V3Sn2O9 in Cc, No. 9 by PBE+U (remark: another spin order may be lower) → magnetic moment 0.99 μB/formula unit
Rb6Ti7Te14 in P-3 by r2SCAN meta-GGA (remark: the magnetic order is undecided) → total spin moment per formula unit 6.00 μB
NaBiTe2 in R-3m, No. 166 by r2SCAN+rVV10 → net magnetic moment 0.00 μB/formula unit
Ag4CuAl2F12 in P-1, No. 2 by r2SCAN+rVV10 (remark: the magnetic order is undecided) → total magnetic moment 0.00 μB per formula unit
Sr2GaNbO6 in I4/m, No. 87 by HSE06 hybrid DFT → total spin moment 0.00 μB per formula unit
MgHf2MnIr2Al2 in P-4m2, No. 115 by r2SCAN meta-GGA → magnetic moment 0.00 μB/formula unit
Sr2Pb2CuFeO6 in Pnc2, No. 30 by r2SCAN+U → total magnetic moment 0.00 μB per formula unit
Rh6PdPt2 in P42/mnm, No. 136 by r2SCAN meta-GGA → magnetic moment 0.68 μB per formula unit
olivine-type Mg2SnSe4 by HSE06 hybrid DFT → total magnetic moment 0.00 μB per formula unit
PSF3 in P-3m1, No. 164 by r2SCAN+rVV10 → total spin moment per formula unit 0.00 μB
Er2Si2O7 in C2/m by r2SCAN meta-GGA (remark: other calculations of this phase find no net moment) → net magnetic moment 6.00 μB per formula unit
double perovskite Ba2MnMoO6 by r2SCAN meta-GGA (remark: other calculations of this phase find no net moment) → magnetic moment 5.00 μB/formula unit
SF4 in P-421m by HSE06+D3 → total spin moment 0.00 μB/formula unit
MnFeSbO6 in Pmn21, No. 31 by r2SCAN+U → magnetic moment per formula unit 0.00 μB
RbMgCrBr6 in P312, No. 149 by SCAN (remark: another spin order may be lower) → magnetic moment 3.00 μB/formula unit
VCuAl2 in P4/mmm, No. 123 by r2SCAN+rVV10 → total magnetic moment 0.00 μB/formula unit
α-Fe2O3 by r2SCAN+U+rVV10 → magnetic moment 0.00 μB/formula unit
Sc3Zr6Hg4B16 in P-3m1, No. 164 by r2SCAN meta-GGA → total spin moment 0.00 μB/formula unit
Bi3Ni2CoO8 in Pmc21, No. 26 by r2SCAN+U → total magnetic moment 0.00 μB/formula unit
Fe3Ni3P2 in C2, No. 5 by GGA-PBE (remark: other calculations of this phase find no net moment) → magnetic moment per formula unit 6.42 μB
CoIrNi2Cu8 in I4/mmm by AM05 (remark: another spin order may be lower) → magnetic moment per formula unit 2.30 μB
GdCoSi3 in Fmm2, No. 42 by PBEsol+SOC (remark: another spin order may be lower) → magnetic moment 6.80 μB per formula unit
TeO3 in R-3c, No. 167 by r2SCAN+rVV10 → magnetic moment per formula unit 0.00 μB
H4POBr in P1, No. 1 by HSE06+D3 → total spin moment per formula unit 0.00 μB